r2SCAN gives Ag6CrF12 (space group R-3) (remark: may be too low, without LO-TO splitting) a phonon cutoff frequency of 524 cm-1. r2SCAN predicts that TiRuIrGa (space group F-43m) (remark: may be too low, without LO-TO splitting) has a phonon cutoff frequency of 351 cm-1. r2SCAN+rVV10 gives PtSeS (space group P21/m) a phonon cutoff frequency of 336 cm-1, a highest long-wavelength LO phonon frequency ω_LO of 330 cm-1, a mean vibrational frequency of 208 cm-1, a Debye temperature θ_D from the average phonon frequency of 399 K, a largest gap in the vibrational density of states (VDOS) of 50 cm-1 and a vibrational zero-point energy of 38.7 meV atom⁻¹. r2SCAN gives SrY2S4 (space group Pnma) a phonon cutoff frequency of 364 cm-1, a highest long-wavelength LO phonon frequency ω_LO of 364 cm-1, a mean vibrational frequency of 184 cm-1, a Debye temperature θ_D from the average phonon frequency of 354 K, a largest gap in the vibrational density of states (VDOS) of 0 cm-1 and a vibrational zero-point energy of 34.3 meV atom⁻¹. r2SCAN predicts that BaMg3GeN4 (space group Cm) has a phonon cutoff frequency of 770 cm-1, a highest long-wavelength LO phonon frequency ω_LO of 770 cm-1, a mean vibrational frequency of 360 cm-1, a Debye temperature θ_D from the average phonon frequency of 691 K, a largest gap in the vibrational density of states (VDOS) of 0 cm-1 and a vibrational zero-point energy of 67.0 meV atom⁻¹. r2SCAN gives BaPt2S4 (space group P21/m) a phonon cutoff frequency of 475 cm-1, a highest long-wavelength LO phonon frequency ω_LO of 475 cm-1, a mean vibrational frequency of 210 cm-1, a Debye temperature θ_D from the average phonon frequency of 403 K, a largest gap in the vibrational density of states (VDOS) of 61 cm-1 and a vibrational zero-point energy of 39.0 meV atom⁻¹. r2SCAN+rVV10 gives CdI2-type PtO2 a phonon cutoff frequency of 652 cm-1, a highest long-wavelength LO phonon frequency ω_LO of 652 cm-1, a mean vibrational frequency of 430 cm-1, a Debye temperature θ_D from the average phonon frequency of 824 K, a largest gap in the vibrational density of states (VDOS) of 154 cm-1 and a vibrational zero-point energy of 79.9 meV atom⁻¹. r2SCAN gives SrAlGeF (space group P4/nmm) (remark: may be too low, without LO-TO splitting) a phonon cutoff frequency of 367 cm-1. r2SCAN gives ordered Hg0.5Zn0.5S (space group Pna21) a phonon cutoff frequency of 329 cm-1, a highest long-wavelength LO phonon frequency ω_LO of 329 cm-1, a mean vibrational frequency of 179 cm-1, a Debye temperature θ_D from the average phonon frequency of 343 K, a largest gap in the vibrational density of states (VDOS) of 56 cm-1 and a vibrational zero-point energy of 33.2 meV atom⁻¹. r2SCAN+rVV10 gives Ba2ZnHfS5 (space group Cmc21) a phonon cutoff frequency of 353 cm-1, a highest long-wavelength LO phonon frequency ω_LO of 352 cm-1, a mean vibrational frequency of 177 cm-1, a Debye temperature θ_D from the average phonon frequency of 339 K, a largest gap in the vibrational density of states (VDOS) of 0 cm-1 and a vibrational zero-point energy of 32.9 meV atom⁻¹. r2SCAN predicts that TiFe4Si3 (space group P4/mmm) (remark: may be too low, without LO-TO splitting) has a phonon cutoff frequency of 518 cm-1. r2SCAN+U predicts that KNiAl2(PO4)3·2H2O (space group C2/c) has a phonon cutoff frequency of 3575 cm-1, a highest long-wavelength LO phonon frequency ω_LO of 3575 cm-1, a mean vibrational frequency of 691 cm-1, a Debye temperature θ_D from the average phonon frequency of 1325 K, a largest gap in the vibrational density of states (VDOS) of 1792 cm-1 and a vibrational zero-point energy of 128.4 meV atom⁻¹. r2SCAN predicts that Cu2GaBS4 (space group I-4) has a phonon cutoff frequency of 629 cm-1, a highest long-wavelength LO phonon frequency ω_LO of 621 cm-1, a mean vibrational frequency of 277 cm-1, a Debye temperature θ_D from the average phonon frequency of 532 K, a largest gap in the vibrational density of states (VDOS) of 165 cm-1 and a vibrational zero-point energy of 51.6 meV atom⁻¹. r2SCAN+U gives MnTaWO6 (space group P42nm) a phonon cutoff frequency of 869 cm-1, a mean vibrational frequency of 358 cm-1, a Debye temperature θ_D from the average phonon frequency of 687 K, a largest gap in the vibrational density of states (VDOS) of 39 cm-1, a vibrational zero-point energy of 66.6 meV atom⁻¹ and a mass-specific isochoric heat capacity at 298 K of 0.333 kJ/(kg K). r2SCAN+U predicts that orthorhombic perovskite CaMnO3 has a phonon cutoff frequency of 771 cm-1, a mean vibrational frequency of 368 cm-1, a Debye temperature θ_D from the average phonon frequency of 705 K, a largest gap in the vibrational density of states (VDOS) of 85 cm-1, a vibrational zero-point energy of 68.4 meV atom⁻¹ and a mass-specific isochoric heat capacity at 298 K of 0.664 kJ/(kg K). Measurements on CaMnO3 (Pnma) find a Debye temperature of 648 K (200 K, calorimetric, heat capacity fit). r2SCAN+U predicts that ZnMoF6 (space group R-3) has a phonon cutoff frequency of 672 cm-1, a highest long-wavelength LO phonon frequency ω_LO of 664 cm-1, a mean vibrational frequency of 267 cm-1, a Debye temperature θ_D from the average phonon frequency of 512 K, a largest gap in the vibrational density of states (VDOS) of 0 cm-1 and a vibrational zero-point energy of 49.6 meV atom⁻¹.